First-principles data

## IrAl5Cu [P-6m2]
PET-OMAD-S (machine-learned potential) results
unit cell volume (14 atoms): 208.0 Å³

## tetragonal Cs2KOI [P4/mmm]
vdW-DF3-opt1 results
unit cell volume (Z = 1): 176.6 Å³

## monoclinic C9H3Cl2NO2S [C2/c]
r²SCAN+D4 results
unit cell volume: 1871 Å³
number of atoms in the cell: 144
volume per atom: 13.00 Å³

## BaSnZr2O6 [Imm2]
DFT (PBEsol) results
unit cell volume (20 atoms): 290.3 Å³

## Ag2CuSnTe4 [C2]
DFT (PBEsol) results
unit cell volume (16 atoms): 478.6 Å³

## B33 ZrNi
AM05 results
unit cell volume (8 atoms): 129.2 Å³
volume per atom: 16.15 Å³

## cubic CuPtInPb [F-43m]
DFT (PBE) results
unit cell volume: 323.1 Å³
number of atoms in the cell: 16

## rhombohedral CoNi3 [R-3m]
PET-OMat-S (machine-learned potential) results
unit cell volume (hexagonal axes, Z = 3): 129.3 Å³

## Pd6Cu [C2/m]
MACE-MPA-0 (machine-learned potential) results
unit cell volume: 210.8 Å³
number of atoms in the cell: 14
volume per atom: 15.06 Å³

## monoclinic Ge4S2TeSe [Pm]
rVV10 results
unit cell volume: 200.2 Å³
number of atoms in the cell: 8

## zinc-blende AlAs [F-43m]
PET-OMAD-S (machine-learned potential) results
unit cell volume: 183.2 Å³
number of atoms in the cell: 8

## LaAl2SiSn [P3m1]
PET-OMAD-S (machine-learned potential) results
unit cell volume (5 atoms): 118.2 Å³
volume per atom: 23.63 Å³